Computed values

HSE run on CaMnF6 (space group Fm-3m, no. 225) finished: unit cell volume (Z = 4) = 536.1 Å³, volume per atom = 16.75 Å³
PET-MAD-S 1.6 (machine-learned potential) run on W8Hg (space group I4/mmm, no. 139) finished: unit cell volume (18 atoms) = 296.2 Å³
r²SCAN run on Co2CuAl3 (space group P-3m1, no. 164) finished: unit cell volume (Z = 1) = 72.12 Å³
r2SCAN+U run on K5CrO4F2 (space group Amm2) finished: unit cell volume (Z = 2) = 448.1 Å³
r²SCAN run on Cr3Au (space group Cmmm, no. 65) (remark: not the ground state; doubtful) finished: unit cell volume (8 atoms) = 104.3 Å³
GGA-PBEsol run on LaTiAl2O6 (space group I-42m, no. 121) finished: unit cell volume = 199.1 Å³, number of formula units Z = 2
GGA-PBE run on stishovite (silica) finished: unit cell volume (6 atoms) = 48.27 Å³
r²SCAN run on K3MoReO8 (space group R3m, no. 160) finished: unit cell volume (hexagonal axes) = 669.2 Å³, number of formula units Z = 3
EAM (force field) run on Fe2Co3Cu3 (space group P4mm) finished: unit cell volume (8 atoms) = 92.91 Å³
GGA-PBEsol run on SnC5 (space group P3m1, no. 156) finished: unit cell volume = 51.50 Å³, number of atoms in the cell = 6
optB88-vdW run on KIrTe2 (space group P-3m1, no. 164) finished: unit cell volume (4 atoms) = 115.6 Å³
r²SCAN run on Ag2PdAl (space group Pmma) finished: unit cell volume = 758.9 Å³, number of formula units Z = 12
r²SCAN run on PbFCl-type calcium hydride bromide finished: unit cell volume (6 atoms) = 120.8 Å³
r²SCAN run on InGaSb2 (space group P3m1, no. 156) finished: unit cell volume = 128.1 Å³, number of formula units Z = 1, volume per atom = 32.02 Å³
SCAN run on PdCu2In (space group P4/mmm, no. 123) finished: unit cell volume = 57.48 Å³, number of atoms in the cell = 4, volume per atom = 14.37 Å³
EAM (force field) run on MgTi2Au3 (space group P4/mmm, no. 123) (remark: doubtful: it relaxed to a cell whose proportions differ from the given one's by over 8%) finished: unit cell volume = 109.7 Å³, number of atoms in the cell = 6, volume per atom = 18.29 Å³
GGA-PBEsol run on MgCd2SnO4 (space group P3m1) finished: unit cell volume (8 atoms) = 125.6 Å³
r²SCAN run on NbMo3 (space group Fm-3m, no. 225) finished: unit cell volume = 257.9 Å³, number of atoms in the cell = 16
PBE+D3 run on Mg3(BO3)2 (space group Pnnm) finished: unit cell volume = 205.5 Å³, number of atoms in the cell = 22
PET-OMat-S (machine-learned potential) run on PdPtNi2Si4 (space group Pm, no. 6) finished: unit cell volume (Z = 1) = 109.9 Å³
GFN1-xTB (tight binding) run on SnZr3S2Se6 (space group Pm) (remark: doubtful: it relaxed to a cell whose proportions differ from the given one's by over 8%) finished: unit cell volume (Z = 1) = 268.4 Å³, volume per atom = 22.36 Å³
r2SCAN+rVV10 run on Ca4MgSe5 (space group R-3m) finished: unit cell volume (hexagonal axes, Z = 3) = 738.9 Å³, volume per atom = 24.63 Å³
GGA-PBEsol run on Sr4FeCo3N8 (space group Cm) finished: unit cell volume = 433.4 Å³, number of atoms in the cell = 32
rVV10 run on As4SO3 (space group P1, no. 1) finished: unit cell volume (Z = 1) = 153.7 Å³, volume per atom = 19.21 Å³
r²SCAN run on VCoB2 (space group Pnma, no. 62) finished: unit cell volume = 137.1 Å³, number of atoms in the cell = 16
GGA-PBEsol run on Co2Al3Ni3 (space group Pm) finished: unit cell volume (8 atoms) = 91.23 Å³
SevenNet-l3i5+D3(BJ) (machine-learned potential) run on Cs2GeCl3I3 (space group R3m, no. 160) finished: unit cell volume (hexagonal axes, 27 atoms) = 983.6 Å³
r²SCAN run on Co3PbC (space group Pm-3m, no. 221) (remark: doubtful) finished: unit cell volume (Z = 1) = 58.94 Å³
r2SCAN+rVV10 run on Ag2SnAsTe4 (space group P2/m, no. 10) finished: unit cell volume (Z = 1) = 209.4 Å³, volume per atom = 26.18 Å³
GGA-PBE run on Os2ReS4Cl3 (space group I4/m) finished: unit cell volume = 1300 Å³, number of formula units Z = 4, volume per atom = 32.49 Å³
PET-MAD-S 1.6 (machine-learned potential) run on PbSnSb2 (space group R3m, no. 160) finished: unit cell volume (hexagonal axes, 12 atoms) = 382.1 Å³
r²SCAN run on Mg2ZrCr (space group P4/nmm, no. 129) finished: unit cell volume (Z = 4) = 325.4 Å³